With MS-PBEl, we obtain for AlIn4P5 (#44) a unit cell volume of 499.6 Å³ and a number of formula units Z of 2.
With r²SCAN, we obtain for NiTiAs2 (#62) a unit cell volume of 241.0 Å³ and a number of atoms in the cell of 16.
Calculations on W2NbC2 (#166) with r²SCAN+SOC yield a volume of the conventional unit cell (hexagonal axes, Z = 3) of 179.4 Å³ and a volume per atom of 11.96 Å³.
Calculations on Ba2TiO4 (I4/mmm) with CHGNet 0.3.0 (machine-learned potential) yield a volume of the unit cell of 222.0 Å³, a number of formula units Z of 2 and a volume per atom of 15.86 Å³.
Calculations on Al2PtIr (#47) with r²SCAN+SOC yield a conventional cell volume of 55.64 Å³ and a number of formula units Z of 1.
Calculations on VBaO3 (#166) with PBEsol (remark: doubtful) yield a unit cell volume (hexagonal axes) of 178.7 Å³ and a number of atoms in the cell of 15.
With r²SCAN+rVV10, we obtain for NbKS2 (#187) a volume of the unit cell (4 atoms) of 79.56 Å³ and a volume per atom of 19.89 Å³.
With HSE06, we obtain for body-centered cubic V a unit cell volume (2 atoms) of 26.10 Å³ and a volume per atom of 13.05 Å³.